{"compound": "α-CuInSe₂", "method": "DFT (r2SCAN)", "incompressibility [GPa]": 61, "observed": "bulk modulus 48 GPa (chalcopyrite)"}
{"compound": "ordered GdPd₂Si₁.₅Ge₀.₅", "space_group": "Amm2", "method": "DFT-PBEsol", "incompressibility [GPa]": 136}
{"compound": "(NO2)2Zr4(NO3)(PO4)2(OH)F10", "space_group": "P1", "method": "DFT (r2SCAN)", "incompressibility [GPa]": 16}
{"compound": "InLu₄Pd₅", "space_group": "P4/mmm", "system": "on the lattice of Sc4Pd5In", "method": "DFT-PBEsol", "incompressibility [GPa]": 172}